Computed values

Within r2SCAN+U, orthorhombic NiSeO₃ (space group Pnma, no. 62) is found to have an effective mass of electrons along the crystallographic b axis of 3.2 m₀, an electron mass parallel to the c-axis of 4.3 m₀ and a me*[100] of 4.7 m₀.

Within r2SCAN+rVV10, monoclinic KNaLiBr₃ (space group P2₁/m, no. 11) is found to have an effective mass of electrons along the crystallographic b axis of 0.38 m₀ and an effective mass of electrons in the plane perpendicular to that direction of 0.39 m₀.

trigonal CsLaMo₂O₈ (space group P-3m1, no. 164) was studied in r²SCAN, where its in-plane electron effective mass m*ab equals 1.4 m₀ and its electron mass parallel to the c-axis equals 5.9 m₀.

Within r2SCAN+rVV10, Cs2PbNp2Se6 (space group C2/m) is found to have a me*[100] of 16 m₀ and an effective mass of electrons along the crystallographic b axis of 30 m₀.

trigonal RbRuAsO₆ (space group P312, no. 149) was studied in r²SCAN, where its in-plane electron effective mass m*ab equals 2.5 m₀ and its electron mass parallel to the c-axis equals 4.7 m₀.

tetragonal CoSO₄ (space group I-4, no. 82) was studied in r2SCAN+U, where its in-plane electron effective mass m*ab equals 15 m₀.

orthorhombic Rb₂ZrTiS₅ (space group Cmc2₁, no. 36) was studied in r2SCAN+rVV10, where its me*[100] equals 1.3 m₀ and its electron mass parallel to the c-axis equals 13 m₀.

monoclinic Bi₄SnS₇ (space group Cm, no. 8) was studied in r2SCAN+rVV10, where its effective mass of electrons along the crystallographic b axis equals 0.21 m₀, its effective electron mass at 2° to the a direction equals 0.28 m₀ and its electron effective mass at 2° from c* equals 1.1 m₀.